At the DFT-r2SCAN level, MgNi2Sb (space group Fm-3m) (remark: without LO-TO splitting) shows a highest-frequency Γ mode without LO–TO splitting of 282 cm⁻¹.
According to rVV10, In4SSe3Te2 (space group R3m) (in the Sb4SSe3Te2 lattice) (remark: without LO-TO splitting) has a highest-frequency Γ mode without LO–TO splitting of 209 cm⁻¹.
According to DFT-PBEsol, CdHg2ZnS4 (space group Cm) (under uniaxial strain of -1.5% in the [100] direction, other dimensions fixed) (remark: without LO-TO splitting) has a highest-frequency Γ mode without LO–TO splitting of 320 cm⁻¹.
At the PET-OMat-S (machine-learned potential) level, Ta2V3Mn (space group R-3m) (in the Zr2V3Mn lattice) (remark: without LO-TO splitting) shows a highest-frequency Γ mode without LO–TO splitting of 329 cm⁻¹.
According to DFT-r2SCAN, Sn2Ge2S3Se (space group Cm) (ε_biax = +2% in the (001) plane, all other strains zero) (remark: doubtful: it relaxed to a cell whose proportions differ from the given one's by over 8%; without LO-TO splitting) has a highest-frequency Γ mode without LO–TO splitting of 251 cm⁻¹.
According to DFT-PBEsol, NaZnCoH6 (space group P312) (remark: without LO-TO splitting) has a highest-frequency Γ mode without LO–TO splitting of 1915 cm⁻¹.
According to rVV10, Zr3TeSe5 (space group P31m) (remark: without LO-TO splitting) has a highest-frequency Γ mode without LO–TO splitting of 230 cm⁻¹.
According to DFT-r2SCAN, NaHO (space group Cmc2_1) (remark: without LO-TO splitting) has a highest-frequency Γ mode without LO–TO splitting of 3667 cm⁻¹.
At the SevenNet-l3i5+D3(BJ) (machine-learned potential) level, Al4NP3 (space group P-4m2) (remark: without LO-TO splitting) shows a highest-frequency Γ mode without LO–TO splitting of 503 cm⁻¹.
According to DFT-PBEsol, Ga2Al2As3Bi (space group Fmm2) (remark: without LO-TO splitting) has a highest-frequency Γ mode without LO–TO splitting of 352 cm⁻¹.
At the DFT-HSE06 level, RbY2InS4 (space group P-6m2) (remark: without LO-TO splitting) shows a highest-frequency Γ mode without LO–TO splitting of 314 cm⁻¹.
According to SevenNet-0 (machine-learned potential), Hg2Sn2S3Te (space group Cm) (remark: without LO-TO splitting) has a highest-frequency Γ mode without LO–TO splitting of 249 cm⁻¹.
At the SevenNet-l3i5 (machine-learned potential) level, Ba6SiGeO2 (space group Imm2) (at a pressure of 2 GPa) (remark: without LO-TO splitting) shows a highest-frequency Γ mode without LO–TO splitting of 246 cm⁻¹.
At the HSE12 level, Au2In (space group Cmcm) (remark: without LO-TO splitting) shows a highest-frequency Γ mode without LO–TO splitting of 140 cm⁻¹.
According to r²SCAN+U, NaUI4Cl2 (space group C2) (remark: without LO-TO splitting) has a highest-frequency Γ mode without LO–TO splitting of 287 cm⁻¹.
At the DFT-r2SCAN level, PbGeSi (space group C2/m) (remark: without LO-TO splitting) shows a highest-frequency Γ mode without LO–TO splitting of 411 cm⁻¹.
At the DFT-HSE06 level, InGa2Al2P5 (space group I-4m2) (remark: without LO-TO splitting) shows a highest-frequency Γ mode without LO–TO splitting of 459 cm⁻¹.
At the r²SCAN+rVV10 level, YbOCl (ytterbium oxychloride) (space group R-3m) (remark: without LO-TO splitting) shows a highest-frequency Γ mode without LO–TO splitting of 486 cm⁻¹.
According to PET-OMat-S (machine-learned potential), Na3Eu3Sb2Bi (space group P-62m) (remark: without LO-TO splitting) has a highest-frequency Γ mode without LO–TO splitting of 198 cm⁻¹.
According to DFT-HSE06, 1T-platinum ditelluride (remark: without LO-TO splitting) has a highest-frequency Γ mode without LO–TO splitting of 176 cm⁻¹.
According to PBEsol+SOC, PtCu3 (space group Pm-3m) (+2.4% biaxial strain parallel to (001)) (remark: without LO-TO splitting) has a highest-frequency Γ mode without LO–TO splitting of 240 cm⁻¹.
At the DFT-PBEsol level, MgScTiCSn (space group Pmmm) (+2.25% uniaxial strain along [010]) (remark: without LO-TO splitting) shows a highest-frequency Γ mode without LO–TO splitting of 573 cm⁻¹.
According to DFT-PBEsol, CsRb2InBr4 (space group P2/m) (remark: without LO-TO splitting) has a highest-frequency Γ mode without LO–TO splitting of 100 cm⁻¹.
At the DFT-r2SCAN level, FrRbK2OI2 (space group I4mm) (remark: without LO-TO splitting) shows a highest-frequency Γ mode without LO–TO splitting of 269 cm⁻¹.